DFT results

BaSm₂FeS₅ (I4/mcm, No. 140) by r2SCAN -> T_MF (4f moments excluded) 271 K, Curie–Weiss temperature excluding 4f moments 271 K, spin-wave bandwidth 70 meV